DFT results

BaLi4Sb2 (R-3m) by GGA-PBEsol => lowest optical phonon at the zone centre (negative if imaginary) 61.42 cm⁻¹
Al2CuMn (I4/mmm), double counting: fixed, bands: pbesol, kelvin: 600 by PBEsol+DMFT at 600 K with a fixed double counting => magnetic ions' share of the states at the poorer edge of the gap by DMFT, taken as 0 if there is no gap or a wide band sets it 0.00 %, mean lasting moment of the Mn atoms by DMFT 2.14 μB
Al3CoNb2 (Cmcm) by r2SCAN meta-GGA => volume 15 Å³/atom
Fm-3m Au(100) on P4/nmm AgLaOS(001), fit 2 by r2SCAN+rVV10 with HSE06 band edges (remark: this method failed a lab check: a barrier's change between two metals on one substrate) => electron barrier 1.89 eV, hole barrier 0.505 eV
ZnPtZr6 (I4/mmm) by r2SCAN meta-GGA => shear modulus 40.7 GPa, Young's modulus 109 GPa, Poisson ratio 0.34, density 8.02 g/cm³, hydrostatic bulk modulus 113 GPa, universal anisotropy index 1.6
SrNdAuTe3 (Cmcm) by r2SCAN+rVV10 => nearest neighbours (Au–Te) 2.77 Å, nearest neighbours (Nd–Te) 3.17 Å, nearest neighbours (Sr–Te) 3.36 Å
MnCdI4 (C2/m) by r2SCAN+U+rVV10 => hole mass (along b) 0.40 m_e, hole mass (at 4° from the normal to the ab plane) 5.7 m_e, hole mass (at 4° from a) 18 m_e
ReMoTaS6 (Cm), 2D sheet, 1-layer slab by r2SCAN+D3(BJ) => surface ionization energy 5.7 eV
CoFe3 (110) (Cmcm), 2 Fe termination above FeCo by r2SCAN meta-GGA => surface energy 2.8 J/m2
Ag2Mg10La (Fmmm) by r2SCAN meta-GGA => states at the Fermi level per eV per atom of its element (La 5d) 1.68, states at the Fermi level per eV per atom of its element (La 4f) 0.098, states at the Fermi level per eV per atom of its element (Ag 4d) 0.037
Li5PSe4F2 (Amm2) by r2SCAN meta-GGA => distance to the next valence band 0.57 eV
In8Pd4Y (I4/mmm) by r2SCAN meta-GGA => electrons per atom (filled shells, Y 4d) 2.1, band centre from the Fermi level (filled shells, Y 4d) -2.09 eV, electrons per atom (filled shells, Pd 4d) 9.3, band centre from the Fermi level (filled shells, Pd 4d) -3.35 eV, electrons per atom (filled shells, In 5s) 1.0, band centre from the Fermi level (filled shells, In 5s) -6.21 eV
Cu2Pd2Fe (C2/m) by r2SCAN meta-GGA => log moment slope with log volume 0.28, hydrostatic bulk modulus 172 GPa
Rb6I5 (C2/m) by r2SCAN+rVV10 => electrons outside the atoms per formula unit 0.50
BiLi2NaBr6 (R-3), under biaxial strain of +2.25% in the (0001) plane, other dimensions fixed by GGA-PBEsol => static dielectric constant 12
K2Pb(SeO4)2 (R-3m) by r2SCAN meta-GGA => field gradient Vzz (Se) -1.27 ×10²¹ V/m², field gradient's asymmetry (Se) 0.00
PuFePbO6 (P-31c) by r2SCAN+U => net magnetic moment 0.0 μB/atom
ZnRu2B2 (P4/mbm), on the lattice of MgRu2B2 by r2SCAN meta-GGA => mean distance to the nearest neighbour 2.211 Å, mean distance from the Zn site to its 14 nearest neighbours 2.640 Å
PbK3Se3 (C2/m) by PET-MAD-S 1.6 (machine-learned potential) => bulk modulus 16 GPa
Pd3Fe (Pmmn), AFM ↑↓↑↓ by GGA-PBEsol => net magnetic moment 0.0 μB/atom; vs expt.: Pd3Fe (Cu3Au type, Pm-3m): saturation moment per atom = 1 μB (approximate value)
Rb2(OH)Br (P21/m), O vacancy by HSE06 hybrid DFT (remark: further charges may be stable) => transition level above valence band (+2/0) 1.76 eV, transition level below conduction band (+2/0) 3.29 eV
RbCsS (P4/nmm) by r2SCAN+rVV10 shifted to the HSE06 gap => refractive index at 589 nm (across c) 1.91, refractive index at 589 nm (along c) 1.92
NiBiSe (P213) by PBEsol + spin-orbit coupling => plasma energy 2.8 eV, root mean square Fermi speed 0.32 ×10⁶ m/s, coupling weighted logarithmic mean phonon energy 14 meV, coupling weighted root mean square phonon energy 16 meV, lambda times mean square phonon energy 85 meV², phonon energy below which half of lambda lies 15 meV
SF4 (Fdd2) by HSE06 hybrid DFT => calculated band gap 6.4 eV
Sn4AuNi3La2 (P-4m2) by r2SCAN meta-GGA => resistivity times mean free path along worst axis 20.0 ×10⁻¹⁶ Ω m²
USiO4 (I41/amd) by r2SCAN+U => energy above hull 0.0 meV/atom, density 7.14 g/cm³; vs expt.: density = 7.155 g/cm³ (coffinite (zircon type), 298 K, X-ray diffraction)
AgCs2F3 (C2/c) by r2SCAN meta-GGA => mean Bader charge (Cs) 0.90 e, mean Bader charge (Ag) 0.67 e, mean Bader charge (F) -0.82 e
Hf2CN4 (11-20) (P-3m1), 8.8 Å thick film by LAK => calculated band gap 2.3 eV
ordered Mg0.25Cd0.25Zn0.5O (102) (I-42m) by r2SCAN meta-GGA => surface energy 1.1 J/m2
Pd in place of Ni at the interface of NiSi2(111) on Si(111), type B, 1.95×10¹⁴ per cm² by HSE06 hybrid DFT (remark: another sort of site lies lower; an idealized interface; the same calculation in r2SCAN failed its lab check) => electron barrier 0.83 eV, hole barrier 0.32 eV
BeCO3 (P4122), temperature: 300, grain: 20 by r2SCAN meta-GGA => lattice thermal conductivity in its best direction at 300 K by the Boltzmann equation in r2SCAN 5.58 W/(m K), mean lattice thermal conductivity with one isotope of each element at 300 K by the Boltzmann equation in r2SCAN 4.63 W/(m K), share of the heat-carrying phonons' scattering that is by four-phonon collisions at 300 K by the Boltzmann equation in r2SCAN 40.7 %, free path beyond which half of the heat is carried at 300 K by the Boltzmann equation in r2SCAN 5.9 nm, lattice thermal conductivity along a at 300 K by the Boltzmann equation in r2SCAN 5.58 W/(m K), lattice thermal conductivity along b at 300 K by the Boltzmann equation in r2SCAN 5.58 W/(m K)
As2O5 (P63/mmc) by HSE06+D3 => mean electron effective mass 0.63 m_e